Computed values

| compound | space group | system | functional | remark | result |
|---|---|---|---|---|---|
| Cs2Zn5(HPO4)6·4H2O | P-1 | - | r2SCAN+rVV10 | - | electron mass (at 11° from [101]) 0.49 m_e; electron mass (at 20° from a) 0.52 m_e; electron mass (at 12° from the normal to the ac plane) 0.54 m_e |
| As3O12RbSn2 | R-3c | - | r2SCAN with spin–orbit coupling | - | valence spin splitting 0.00 meV; valence spin splitting coefficient α 0.00 eV Å; conduction spin splitting 0.00 meV; conduction spin splitting coefficient α 0.00 eV Å |
| Ca2O4Ti | Pnma | (010) face, terminated by a half-occupied layer of Ca over O | r2SCAN | - | surface energy 1.06 J/m2 |
| monoclinic promethium sesquioxide | - | - | r2SCAN | - | electron Frohlich coupling 3.45; electron polaron binding 202 meV; electron polaron mass 2.8 m_e; mean longitudinal polar phonon 55 meV |
| LiVO(PO4) | P-1 | - | r2SCAN+U | - | elastic constant (C45) 0.7 GPa; elastic constant (C46) 7.7 GPa; elastic constant (C56) -4.3 GPa |
| CrP2 | P-6m2 | - | r2SCAN | - | density 4.389 g/cm³; mean distance to the nearest neighbour 2.217 Å; lattice constant a 3.196 Å; lattice constant c 4.874 Å; mean distance from the P site to its first shell of neighbours 2.183 Å |
| MoO2 (molybdenum dioxide) | Pnma | - | r2SCAN | - | shear modulus 126 GPa; Young's modulus 316 GPa |
| AgMgSrZn | R3m | - | PET-MAD-S 1.6 (machine-learned potential) | - | bulk modulus 36 GPa |
| CdHg2S3 | Cmc21 | (100) surface, 6.2 Å film | HSE06 | - | computed smallest direct gap 2.679 eV |
| CP3Zr5 | P63/mcm | - | r2SCAN | - | bulk modulus 160 GPa |
| Al5N2P2Sb | R3m | +2.25% strain along [11-20], no Poisson relaxation | PET-OMat-S (machine-learned potential) | - | lowest optical phonon at the zone centre (negative if imaginary) 54.90 cm⁻¹ |
| Ga2Ge3Os3 | P-4n2 | (103) face | r2SCAN | may be polar | surface energy 1.71 J/m2 |
| Au3FePd4 | P4/mmm | - | r2SCAN | - | states at the Fermi level per eV per atom of its element (Fe 3d) 0.67; states at the Fermi level per eV per atom of its element (Pd 4d) 0.43; states at the Fermi level per eV per atom of its element (Au 5d) 0.15 |
| Bi2Cs3K2Rb | P3m1 | - | HSE06 | - | computed smallest direct gap 0.518 eV |
| C44H24N4 | P-1 | - | r2SCAN+rVV10 shifted to the HSE06 gap | - | computed onset above band gap 0.15 eV; onset of direct absorption at 10 per μm 1.79 eV; efficiency of an ideal solar cell 0.5 μm thick by direct absorption 14.4 % |
| Co2AuSn | P4/mmm | - | r2SCAN | doubtful: it relaxed to a cell whose proportions differ from the given one's by over 8% | volume 15.1 Å³/atom |
| Co2RuSe12Ta4 | C2/m | - | r2SCAN+rVV10 | - | electrons per atom (filled shells, Co 3d) 7.8; band centre from the Fermi level (filled shells, Co 3d) -1.92 eV; electrons per atom (filled shells, Ru 4d) 6.9; band centre from the Fermi level (filled shells, Ru 4d) -2.42 eV; electrons per atom (filled shells, Ta 5d) 3.9; electrons per atom (filled shells, Se 4p) 4.3 |
| Al4Ba3O9 | P-1 | Si-for-Al substitution (SiAl), Wyckoff 2i, x = 0.26, y = 0.72, z = 0.43, growth conditions giving the defect its lowest formation energy | r2SCAN with HSE06 band edges | further charges may be stable | formation energy with Fermi level in mid gap -0.44 eV |
| LiCmTe2 | R-3m | - | r2SCAN+rVV10 shifted to the HSE06 gap | - | computed onset above band gap 0.39 eV; onset of direct absorption at 10 per μm 2.60 eV; direct absorption at 589 nm 2.3 per μm; efficiency of an ideal solar cell 0.5 μm thick by direct absorption 18.3 % |
| NASICON-type O12P3RbTi2 | - | temp. 300 K | r2SCAN | - | lattice thermal conductivity 2.2 W/(m K); isotopically pure lattice thermal conductivity 2.2 W/(m K); lattice thermal conductivity in 100 nm grains 2.0 W/(m K); lattice thermal diffusivity 1.0 mm²/s; isochoric heat capacity 2.08 MJ/(m³ K); heat capacity weighted anharmonic linewidth percent of frequency 3.2 |
| AsLiYb | Pnma | (100) face, terminated by Yb over Yb and, on the other side, terminated by Li over As | r2SCAN | - | mean surface energy 1.22 J/m²; mean tensile surface stress averaged over directions 1.6 N/m |
| O12P3Ti2V | R-3c | - | r2SCAN+U | - | bulk modulus 144 GPa |
| FeP3 | P-1 | - | r2SCAN with spin–orbit coupling | The undoped crystal's own electrons and holes change the coefficient by 10 μV/K or more up to 10¹⁸ per cm³ at 600 K and up to 10¹⁹ at 900 K, and the second set's often at heavier doping and lower temperature too. Those values, of which some even have their sign reversed, hang on the gap, and on giving electrons and holes the same relaxation time. r2SCAN usually makes a gap too narrow | undoped Seebeck coefficient (600 K) -202 μV/K; undoped Seebeck coefficient (900 K) -123 μV/K |
| Au4Ga3Y2Zn | P-4m2 | - | HSE06 | - | density of states within about 0.4 eV of the Fermi level 0.391 states/eV per atom |
| MoCrFe4 | F-43m | - | r2SCAN | - | states at the Fermi level per eV per atom of its element (Mo 4d) 0.55; states at the Fermi level per eV per atom of its element (Cr 3d) 0.59; states at the Fermi level per eV per atom of its element (Fe 3d) 0.47 |
| silver(111) on top of monoclinic tungsten trioxide-structured tungsten trioxide (001) | - | - | r2SCAN+rVV10 with HSE06 band edges | - | electron barrier 0.335 eV |
| CdSn2Zn3O6 | P4mm | - | rev-vdW-DF2 | - | energy of formation -1.15 eV/atom |
| O3Rb3Tl | P21/c | conduction electrons | r2SCAN with spin–orbit coupling | - | highest power factor over relaxation time (300 K) 2.8 ×10¹⁰ W/(m K² s); highest power factor over relaxation time (600 K) 7.6 ×10¹⁰ W/(m K² s); highest power factor over relaxation time (900 K) 13 ×10¹⁰ W/(m K² s) |
| ordered Sn0.125Ge0.625Si0.25 | I-4 | - | PET-OMAD-S (machine-learned potential) | - | volume 23.2 Å³/atom |
| ordered GeSe0.875S0.125 | P-1 | interchange of one S atom and one Se atom, charge: 0 | r2SCAN+rVV10 | - | energy to exchange two nearby atoms 0.00 eV |
| LiSeTeY | R3m | - | HSE06 | - | computed smallest direct gap 3.001 eV |
| AlFe2Si | P4/mmm | - | HSE06 | - | computed band gap 0.00 eV |